r²SCAN+rVV10 gives the (100) face of perovskite BaUS3 (terminated by 2 S over Ba, from the bulk band edges) a VBM depth below vacuum of 5.22 eV.
r²SCAN+rVV10 gives the (100) face of monoclinic Cu2ZnSiTe2S2 (C2, monoclinic) a VBM depth below vacuum of 4.77 eV.
r2SCAN meta-GGA predicts that the (101) face of mullite-type Al8O5(BO4)(BO3)3 (terminated by 2 O over O, a half layer of Al2O2B4, Al and 2 O, from the bulk band edges) has a VBM depth below vacuum of 8.07 eV.
HSE06 hybrid DFT predicts that the (010) surface of GaTaO4 (Cmmm) (ending in O over GaTaO2, from the bulk band edges) has a VBM depth below vacuum of 8.29 eV.
r²SCAN+U gives the (110) face of NaCrSi2O6 pyroxene a VBM depth below vacuum of 6.20 eV.
r²SCAN+rVV10 gives the (011) face of monoclinic BaLaBi2S6 (P21/c, monoclinic) (terminated by S over S, from the bulk band edges) a VBM depth below vacuum of 4.95 eV.
r2SCAN meta-GGA gives the (110) surface of rutile SnO2 (P42/mnm) a VBM depth below vacuum of 7.68 eV. In the lab, SnO2 (P42/mnm) shows a surface ionisation energy of 7.9 eV (valence band maximum relative to vacuum).
r²SCAN+rVV10 gives the (001) surface of MgCdGe2As4 (I-4) (ending in half a plane of As over CdGe, from the bulk band edges) a VBM depth below vacuum of 5.25 eV.
r2SCAN meta-GGA gives the (010) surface of Ba4GaTaO8 (Cmmm) a VBM depth below vacuum of 3.23 eV.
HSE06 hybrid DFT predicts that the (001) surface of Cd2SnSiAs4 (I-4) (ending in half a plane of As over CdSi, from the bulk band edges) has a VBM depth below vacuum of 5.53 eV.
rev-vdW-DF2 predicts that the (010) face of monoclinic Al5As2Sb3 (Cm, monoclinic) (t_film = 4.2 Å) has a VBM depth below vacuum of 5.50 eV.
r2SCAN meta-GGA predicts that the (110) face of monoclinic Y2(SeO3)2(SeO4) (C2/c, monoclinic) has a VBM depth below vacuum of 7.36 eV.
r2SCAN meta-GGA predicts that the (10-11) face of rhombohedral CuHPO4 (R-3, rhombohedral) (terminated by CuHO2 over O and O, from the bulk band edges) has a VBM depth below vacuum of 7.57 eV.